## Cu$_3$TiTa$_3$O$_{11}$ (R-3c, no. 167), temperature: 300
Boltzmann equation in the hybrid HSE06 results
HSE06 average phonon linewidth-to-frequency ratio at 300 K: 15.3 %